With DFT (r2SCAN), we obtain for Pd2O2F3 in C2/c a vibrational free energy F_vib at T = 50 K of 62 meV per atom, a vibrational free energy F_vib at T = 100 K of 60 meV per atom, a vibrational free energy F_vib at T = 200 K of 51 meV per atom, a vibrational free energy F_vib at T = 298 K of 35 meV per atom, a vibrational free energy F_vib at T = 600 K of -53 meV per atom and a vibrational free energy F_vib at T = 1000 K of -226 meV per atom. With DFT (r2SCAN), we obtain for LiGdO2 in Pnma a vibrational free energy F_vib at T = 50 K of 60 meV per atom, a vibrational free energy F_vib at T = 100 K of 58 meV per atom, a vibrational free energy F_vib at T = 200 K of 49 meV per atom, a vibrational free energy F_vib at T = 298 K of 31 meV per atom, a vibrational free energy F_vib at T = 600 K of -60 meV per atom and a vibrational free energy F_vib at T = 1000 K of -237 meV per atom. Calculations on Sr5Sn3 intermetallic in I4/mcm with DFT (r2SCAN) yield a vibrational free energy F_vib at T = 50 K of 15 meV per atom, a vibrational free energy F_vib at T = 100 K of 7 meV per atom, a vibrational free energy F_vib at T = 200 K of -24 meV per atom, a vibrational free energy F_vib at T = 298 K of -68 meV per atom, a vibrational free energy F_vib at T = 600 K of -246 meV per atom and a vibrational free energy F_vib at T = 1000 K of -543 meV per atom. Calculations on Sr4PbI4 (strontium lead iodide) in C2/m with r2SCAN+rVV10 yield a vibrational free energy F_vib at T = 50 K of 13 meV per atom, a vibrational free energy F_vib at T = 100 K of 3 meV per atom, a vibrational free energy F_vib at T = 200 K of -33 meV per atom, a vibrational free energy F_vib at T = 298 K of -81 meV per atom, a vibrational free energy F_vib at T = 600 K of -272 meV per atom and a vibrational free energy F_vib at T = 1000 K of -586 meV per atom.